At the r²SCAN+U level, FeNiMg6O8 in Pmmm, orthorhombic shows a n(Ni 3d) per atom summed over filled states of 8.3, a centroid of the occupied Ni 3d PDOS (E_VBM = 0) of -3.85 eV, a n(Fe 3d) per atom summed over filled states of 6.2, a centroid of the occupied Fe 3d PDOS (E_VBM = 0) of -3.42 eV, a n(O 2p) per atom summed over filled states of 5.5 and a centroid of the occupied O 2p PDOS (E_VBM = 0) of -4.12 eV. According to r2SCAN meta-GGA, Zn2La3Ge4 in C2/m, monoclinic has a n(La 5d) per atom summed over filled states of 2.3, an occupied La 5d band centre relative to EF of -2.10 eV, a n(La 4f) per atom summed over filled states of 0.1, an occupied La 4f band centre relative to EF of -1.87 eV, a n(Zn 3d) per atom summed over filled states of 9.9 and an occupied Zn 3d band centre relative to EF of -7.85 eV. At the r²SCAN+U level, Pu2SeF4 in R-3m, rhombohedral shows a n(F 2p) per atom summed over filled states of 5.5 and a centroid of the occupied F 2p PDOS (E_VBM = 0) of -5.72 eV. At the r²SCAN+rVV10 level, AgSrSb in P63/mmc, hexagonal shows a n(Ag 4d) per atom summed over filled states of 9.9, a centroid of the occupied Ag 4d PDOS (E_VBM = 0) of -5.51 eV, a n(Sb 5s) per atom summed over filled states of 1.7, a centroid of the occupied Sb 5s PDOS (E_VBM = 0) of -9.89 eV, a n(Sb 5p) per atom summed over filled states of 4.6 and a centroid of the occupied Sb 5p PDOS (E_VBM = 0) of -2.70 eV. According to r2SCAN meta-GGA, MnNaSeS in Pmmn, orthorhombic has a n(Mn 3d) per atom summed over filled states of 5.2, a centroid of the occupied Mn 3d PDOS (E_VBM = 0) of -3.18 eV, a n(Se 4p) per atom summed over filled states of 4.9, a centroid of the occupied Se 4p PDOS (E_VBM = 0) of -2.41 eV, a n(S 3p) per atom summed over filled states of 5.0 and a centroid of the occupied S 3p PDOS (E_VBM = 0) of -2.89 eV. At the r²SCAN+rVV10 level, BiPbLiBr6 in P-31c, trigonal shows a n(Br 4p) per atom summed over filled states of 5.4 and a centroid of the occupied Br 4p PDOS (E_VBM = 0) of -1.84 eV. According to r²SCAN+rVV10, Cs2PbBr2F2 in I4/mmm has a n(Br 4p) per atom summed over filled states of 5.6, a centroid of the occupied Br 4p PDOS (E_VBM = 0) of -1.32 eV, a n(F 2p) per atom summed over filled states of 5.7 and a centroid of the occupied F 2p PDOS (E_VBM = 0) of -3.36 eV. According to r2SCAN meta-GGA, Ti2VAl in Fm-3m has a n(Ti 3d) per atom summed over filled states of 3.0, an occupied Ti 3d band centre relative to EF of -1.56 eV, a n(V 3d) per atom summed over filled states of 3.8, an occupied V 3d band centre relative to EF of -1.75 eV, a n(Al 3p) per atom summed over filled states of 2.7 and an occupied Al 3p band centre relative to EF of -2.60 eV.